First-principles data

Q: What does AFQMC on the volume (with the RPA's size correction and r2SCAN's curve) give for O1 Sr2 Te1 in P4/nmm, no. 129?
A: The volume by AFQMC is 26.99 Å³ per atom and the bulk modulus by AFQMC is 49 GPa.

Task: estimate the AFQMC on the volume (with the RPA's size correction) result for Be4 Mg3 N4 O1 in R$\bar{3}$m, no. 166.
Answer: volume by AFQMC 7.92 Å³ per atom, correction by AFQMC to the volume 0.8 % and bulk modulus by AFQMC 192 GPa